rhombohedral ordered ZnSe0.5Te0.5 [R3m, no. 160] by DFT (PBEsol) → cell volume V (hexagonal axes, 12 atoms) 301.8 Å³
monoclinic LuMnFeO4 [P2_1/m, no. 11] by r2SCAN meta-GGA → unit cell volume (14 atoms) 173.2 Å³, volume per atom 12.37 Å³
TiCo [P4/mmm] by MEAM (force field) → cell volume 24.93 Å³, number of atoms in the cell 2
cubic MgO [Fm-3m, no. 225] by DFT-LDA → volume of the unit cell (Z = 4) 72.09 Å³
tetragonal TaVO5 [I4mm, no. 107] by SevenNet-l3i5+D3(BJ) (machine-learned potential) → unit cell volume (Z = 2) 244.6 Å³, volume per atom 17.47 Å³
Ca2LaSbO6 [P21/c] by MACE-MPA-0 (machine-learned potential) → unit cell volume 287.8 Å³, number of formula units Z 2
orthorhombic EuRhIr [Imma, no. 74] by r2SCAN meta-GGA → volume of the conventional unit cell 219.7 Å³, number of atoms in the cell 12
monoclinic IrV2O7 [C2/c, no. 15] by HSE06+D3 → conventional cell volume (40 atoms) 400.8 Å³
monoclinic Mo3O9·H2O [Cm, no. 8] by r2SCAN meta-GGA → unit cell volume (Z = 2) 368.4 Å³, volume per atom 12.28 Å³
CoPt2Ni8 [C2/m] by DFT (PBEsol) → unit cell volume (Z = 2) 249.6 Å³
rock-salt LiBr [Fm-3m, no. 225] by SevenNet-0 (machine-learned potential) → unit cell volume 169.2 Å³, number of atoms in the cell 8
CsAuS [Cmcm] by PET-OMAD-S (machine-learned potential) → unit cell volume (Z = 4) 389.2 Å³
hexagonal V2Ge2N [P6_3/mmc, no. 194] by r2SCAN meta-GGA → conventional cell volume (Z = 2) 130.5 Å³
KLaNb2O6 [I-42m] by DFT-LDA → unit cell volume 247.7 Å³, number of formula units Z 2
ReO3-type ScF3 by DFT (PBEsol) → volume of the unit cell 65.27 Å³, number of formula units Z 1
GeSi4C4Sn [P3m1] by r2SCAN meta-GGA → unit cell volume (10 atoms) 132.0 Å³